Task: estimate the r²SCAN+rVV10 result for La6PtAs2S3 (C2/m).
Answer: field gradient Vzz (As) 1.34 ×10²¹ V/m², field gradient's asymmetry (As) 0.38, quadrupole coupling size (As) 10.1 MHz and highest NQR line (As) 5.15 MHz

Task: estimate the r²SCAN+rVV10 result for Cs<sub>3</sub>Na<sub>2</sub>I<sub>5</sub> (Immm).
Answer: field gradient Vzz (Na) 0.43 ×10²¹ V/m², field gradient's asymmetry (Na) 0.95, quadrupole coupling size (Na) 1.09 MHz and highest NQR line (Na) 0.621 MHz

Task: estimate the DFT (r2SCAN) result for Mg<sub>2</sub>CoGa<sub>8</sub> (P4/mmm).
Answer: field gradient Vzz (Mg) 0.31 ×10²¹ V/m², field gradient's asymmetry (Mg) 0.00, quadrupole coupling size (Mg) 1.51 MHz and highest NQR line (Mg) 0.453 MHz

Task: estimate the DFT (r2SCAN) result for Y2CoNi2 (Immm).
Answer: field gradient Vzz (Y) -5.64 ×10²¹ V/m², field gradient's asymmetry (Y) 0.84, field gradient Vzz (Co) -1.10 ×10²¹ V/m², field gradient's asymmetry (Co) 0.19, quadrupole coupling size (Co) 11.2 MHz and highest NQR line (Co) 2.38 MHz

Task: estimate the r²SCAN+rVV10 result for Cs<sub>3</sub>NaCu<sub>2</sub>Cl<sub>6</sub> (P-3m1).
Answer: field gradient Vzz (Na) -0.17 ×10²¹ V/m², field gradient's asymmetry (Na) 0.00, quadrupole coupling size (Na) 0.427 MHz, highest NQR line (Na) 0.213 MHz, field gradient Vzz (Cu) 15.0 ×10²¹ V/m² and field gradient's asymmetry (Cu) 0.00

Q: What does DFT (r2SCAN) give for Rb<sub>4</sub>AgCd<sub>3</sub>F<sub>12</sub> (Im-3m)?
A: The field gradient Vzz (Rb) is 0.65 ×10²¹ V/m², the field gradient's asymmetry (Rb) is 0.93, the quadrupole coupling size (Rb) is 2.10 MHz, the highest NQR line (Rb) is 1.19 MHz, the field gradient Vzz (Ag) is 26.7 ×10²¹ V/m² and the field gradient's asymmetry (Ag) is 0.00.

Task: estimate the DFT (r2SCAN) result for Ti<sub>6</sub>CN (P-31c).
Answer: field gradient Vzz (Ti) -6.80 ×10²¹ V/m², field gradient's asymmetry (Ti) 0.23, quadrupole coupling size (Ti) 40.6 MHz, highest NQR line (Ti) 8.66 MHz, field gradient Vzz (C) -0.19 ×10²¹ V/m² and field gradient's asymmetry (C) 0.00

Q: What does r²SCAN+rVV10 give for La2Ru2I (P63/mmc)?
A: The field gradient Vzz (La) is -1.09 ×10²¹ V/m², the field gradient's asymmetry (La) is 0.00, the quadrupole coupling size (La) is 5.43 MHz, the highest NQR line (La) is 1.16 MHz, the field gradient Vzz (Ru) is 5.05 ×10²¹ V/m² and the field gradient's asymmetry (Ru) is 0.00.